DFT results

V15Pt in No. 221; r2SCAN; average QTAIM charge of V: 0.15 e; average QTAIM charge of Pt: -2.19 e
full-Heusler Sr2AuBi; HSE06; high-frequency dielectric constant: 22.5; real part of the refractive index: 4.74; Δn: 0.000; R (below Eg): 0.424; electronic polarizability volume: 25.9 Å³ per formula unit
RhTeS2 in No. 12; r2SCAN; calculated energy band gap: 0.0 eV
Tl2IrI2Br4 in No. 12; r2SCAN+rVV10; absolute local spin moment on I including SOC: 0.16 μ_B